formula & space group & functional & result \\
\hline
Ta$_{3}$B$_{4}$ & No. 71 & DFT (PBEsol) & volume of the unit cell (Z = 2) 142.7 Å³ \\
Cs4GaBr5 & I4 & r²SCAN0 & volume of the unit cell 907.1 Å³; number of formula units Z 2 \\
Ba$_{2}$GaO$_{2}$N & No. 15 & DFT (r2SCAN) & volume of the unit cell (Z = 8) 852.0 Å³ \\
Rb4BiNp3S8 & R-3m & r²SCAN+rVV10 & volume of the unit cell (hexagonal axes, Z = 3) 1372 Å³ \\
ordered Hf$_{0.5}$Zr$_{0.5}$N & No. 123 & DFT (PBEsol) & volume of the unit cell 46.25 Å³; number of atoms in the cell 4 \\
GeV$_{2}$O$_{4}$(OH)$_{2}$ & No. 62 & DFT (r2SCAN) & volume of the unit cell (Z = 4) 399.5 Å³ \\
PdCrSnO$_{6}$ & No. 102 & DFT (r2SCAN) & volume of the unit cell 192.8 Å³; number of atoms in the cell 18 \\
Mo2RbO4F5 & Imm2, #44 & HSE06+D3 & volume of the unit cell (24 atoms) 370.1 Å³; volume per atom 15.42 Å³ \\
ZnAlNO & No. 29 & DFT-LDA & volume of the unit cell (Z = 4) 170.8 Å³ \\
Ga$_{3}$P$_{2}$Sb & No. 119 & DFT (r2SCAN) & volume of the unit cell (12 atoms) 276.7 Å³ \\
AuZrAsO$_{5}$ & No. 15 & DFT (PBEsol) & volume of the unit cell (Z = 4) 471.2 Å³ \\
K$_{2}$RuOs$_{3}$O$_{12}$ & No. 5 & DFT (r2SCAN) & volume of the unit cell 513.4 Å³; number of atoms in the cell 36 \\